CrMoSe₄ (space group P6̄m2); r2SCAN+rVV10; vibrational contribution to the entropy at 50 K 15.6 J/(mol K); vibrational contribution to the entropy at 100 K 54.6 J/(mol K); vibrational contribution to the entropy at 200 K 128.4 J/(mol K); vibrational contribution to the entropy at 298 K 181.2 J/(mol K); vibrational contribution to the entropy at 600 K 280.8 J/(mol K); vibrational contribution to the entropy at 1000 K 356.4 J/(mol K)
AgAlCr₄Se₈ (space group F4̄3m); DFT (r2SCAN); vibrational contribution to the entropy at 50 K 43 J/(mol K); vibrational contribution to the entropy at 100 K 144 J/(mol K); vibrational contribution to the entropy at 200 K 323 J/(mol K); vibrational contribution to the entropy at 298 K 448 J/(mol K); vibrational contribution to the entropy at 600 K 682 J/(mol K); vibrational contribution to the entropy at 1000 K 858 J/(mol K)
Br₄Cs₂I₂Pd (space group I4/mmm); r2SCAN+rVV10; vibrational contribution to the entropy at 50 K 116.1 J/(mol K); vibrational contribution to the entropy at 100 K 232.2 J/(mol K); vibrational contribution to the entropy at 200 K 373.5 J/(mol K); vibrational contribution to the entropy at 298 K 459.9 J/(mol K); vibrational contribution to the entropy at 600 K 615.6 J/(mol K); vibrational contribution to the entropy at 1000 K 729.9 J/(mol K)
Ge₂Hf₃ (space group P4/mbm); DFT (r2SCAN); vibrational contribution to the entropy at 50 K 17.5 J/(mol K); vibrational contribution to the entropy at 100 K 61.0 J/(mol K); vibrational contribution to the entropy at 200 K 130.5 J/(mol K); vibrational contribution to the entropy at 298 K 177.0 J/(mol K); vibrational contribution to the entropy at 600 K 262.0 J/(mol K); vibrational contribution to the entropy at 1000 K 325.0 J/(mol K)
α-As₂BaZn₂ (space group Pnma); DFT (r2SCAN); vibrational contribution to the entropy at 50 K 26.0 J/(mol K); vibrational contribution to the entropy at 100 K 76.0 J/(mol K); vibrational contribution to the entropy at 200 K 148.5 J/(mol K); vibrational contribution to the entropy at 298 K 195.5 J/(mol K); vibrational contribution to the entropy at 600 K 281.0 J/(mol K); vibrational contribution to the entropy at 1000 K 344.5 J/(mol K)
gallium tantalate (GaTaO4) (space group C2/m); DFT (r2SCAN); vibrational contribution to the entropy at 50 K 6.0 J/(mol K); vibrational contribution to the entropy at 100 K 25.2 J/(mol K); vibrational contribution to the entropy at 200 K 71.4 J/(mol K); vibrational contribution to the entropy at 298 K 111.0 J/(mol K); vibrational contribution to the entropy at 600 K 199.2 J/(mol K); vibrational contribution to the entropy at 1000 K 271.2 J/(mol K)
BiCaCuS₃ (space group P2₁/m); DFT (r2SCAN); vibrational contribution to the entropy at 50 K 28.8 J/(mol K); vibrational contribution to the entropy at 100 K 79.8 J/(mol K); vibrational contribution to the entropy at 200 K 161.4 J/(mol K); vibrational contribution to the entropy at 298 K 216.6 J/(mol K); vibrational contribution to the entropy at 600 K 318.0 J/(mol K); vibrational contribution to the entropy at 1000 K 393.6 J/(mol K)
Al₄Ga₂O₉ (space group P3̄c1); DFT (r2SCAN); vibrational contribution to the entropy at 50 K 3 J/(mol K); vibrational contribution to the entropy at 100 K 22 J/(mol K); vibrational contribution to the entropy at 200 K 99 J/(mol K); vibrational contribution to the entropy at 298 K 183 J/(mol K); vibrational contribution to the entropy at 600 K 392 J/(mol K); vibrational contribution to the entropy at 1000 K 570 J/(mol K)
Ba₂O₅Sb₂ (space group P2₁/c); DFT (r2SCAN); vibrational contribution to the entropy at 50 K 35.1 J/(mol K); vibrational contribution to the entropy at 100 K 96.3 J/(mol K); vibrational contribution to the entropy at 200 K 196.2 J/(mol K); vibrational contribution to the entropy at 298 K 269.1 J/(mol K); vibrational contribution to the entropy at 600 K 413.1 J/(mol K); vibrational contribution to the entropy at 1000 K 523.8 J/(mol K)
orthorhombic cobalt diselenide (CoSe2) (space group Pnnm); DFT (r2SCAN); vibrational contribution to the entropy at 50 K 6.0 J/(mol K); vibrational contribution to the entropy at 100 K 26.7 J/(mol K); vibrational contribution to the entropy at 200 K 66.0 J/(mol K); vibrational contribution to the entropy at 298 K 93.0 J/(mol K); vibrational contribution to the entropy at 600 K 143.4 J/(mol K); vibrational contribution to the entropy at 1000 K 181.5 J/(mol K) [experiment: CoSe2 (phase not stated): standard entropy 97.2 J/(mol K) (298.15 K, third law heat capacity)]
FeCH₃PO₃·H₂O (space group P2₁); r2SCAN+rVV10; vibrational contribution to the entropy at 50 K 14 J/(mol K); vibrational contribution to the entropy at 100 K 46 J/(mol K); vibrational contribution to the entropy at 200 K 112 J/(mol K); vibrational contribution to the entropy at 298 K 167 J/(mol K); vibrational contribution to the entropy at 600 K 295 J/(mol K); vibrational contribution to the entropy at 1000 K 413 J/(mol K)
CO₇SiY₂ (space group P1̄); DFT (r2SCAN); vibrational contribution to the entropy at 50 K 8 J/(mol K); vibrational contribution to the entropy at 100 K 37 J/(mol K); vibrational contribution to the entropy at 200 K 110 J/(mol K); vibrational contribution to the entropy at 298 K 174 J/(mol K); vibrational contribution to the entropy at 600 K 321 J/(mol K); vibrational contribution to the entropy at 1000 K 448 J/(mol K)